First-principles data

According to r²SCAN+SOC, a (110) slab of Ca3Ag2Zn intermetallic (P4/mmm) (film thickness 10.2 Å) has a work function φ of 2.92 eV. According to DFT (r2SCAN), a (110) slab of L10 MnGa has a work function φ of 4.44 eV. According to DFT (r2SCAN), a (211) slab of Ta2NbOs intermetallic (Fm-3m) has a work function φ of 3.96 eV. At the DFT (PBEsol) level, the (114) surface of Ti4Cd3 (I4/mmm) shows a work function φ of 3.87 eV. At the DFT (r2SCAN) level, a (10-10) slab of La2RuCo3 intermetallic (P63/mmc) (film thickness 13.3 Å) (remark: doubtful) shows a work function φ of 2.25 eV. At the DFT (r2SCAN) level, a (30-1) slab of hafnium tantalum nitride HfTa3N6 (P21/m) shows a work function φ of 4.76 eV. According to r²SCAN+rVV10, a (10-1) slab of manganese vanadium telluride MnVTe3 (P21/m) has a work function φ of 5.06 eV. According to DFT (r2SCAN), a (110) slab of HfTa4Re5 intermetallic (P4/mmm) has a work function φ of 4.74 eV. At the DFT (r2SCAN) level, a (100) slab of palladium aluminum germanide Pd5AlGe (P4/mmm) (top layer Pd2Al, then Pd3Ge) shows a work function φ of 4.46 eV. At the DFT (r2SCAN) level, a (001) slab of calcium rhodium phosphide CaRh2P2 (I4/mmm) (top layer Ca, then P) shows a work function φ of 2.32 eV. According to DFT (PBEsol), a (11-20) slab of barium palladium copper phosphide Ba2Pd6CuP (R-3m) (film thickness 13.6 Å) has a work function φ of 3.73 eV. According to DFT (LDA), a (101) film of TiAg (about 14 Å thick) has a work function φ of 4.45 eV. At the r²SCAN+rVV10 level, a (110) slab of rock-salt NdBi (top layer NdBi, then NdBi) shows a work function φ of 3.83 eV. At the DFT (r2SCAN) level, a (111) slab of Zr3In intermetallic (Pm-3m) (top layer Zr3In, then Zr3In) shows a work function φ of 4.11 eV. According to r²SCAN+rVV10, a (0001) slab of Co3InSn2 intermetallic (P6/mmm) has a work function φ of 4.61 eV. According to DFT (r2SCAN), the (120) surface of Zr3Ni (Pnma) (no spin) has a work function φ of 3.50 eV. According to DFT (r2SCAN), the (101) surface of HfMnSi (Pnma) (ending in HfSi over Hf) has a work function φ of 3.76 eV. At the rev-vdW-DF2 level, a (010) film of Al2Cu intermetallic (slab thickness ca. 8 Å, Miller indices {110} in the underlying cubic lattice, Ru substitution at the outermost Cu positions) shows a work function φ of 4.38 eV. At the DFT (r2SCAN) level, the (001) surface of LuNiO3 (Imma) (ending in half a plane of Lu over half a plane of O, O, half a plane of Lu and 2 Ni) shows a work function φ of 3.72 eV. At the DFT (r2SCAN) level, a (111) slab of LaNi2Al3 intermetallic (Cmcm) (top layer La, then Ni) shows a work function φ of 3.36 eV. At the DFT (r2SCAN) level, a (331) slab of cubic Laves phase CaPt2 shows a work function φ of 3.42 eV. At the DFT (r2SCAN) level, a (111) slab of La2CoGa6 intermetallic (Fm-3m) (top layer 3 Ga, then La) shows a work function φ of 3.74 eV. At the DFT (r2SCAN) level, a (010) slab of Mo2Si3C5 (Imm2) (film thickness 22.9 Å) shows a work function φ of 5.16 eV. According to DFT (r2SCAN), a (110) slab of NbRuNiAl intermetallic (F-43m) (film thickness 4.3 Å) has a work function φ of 4.35 eV.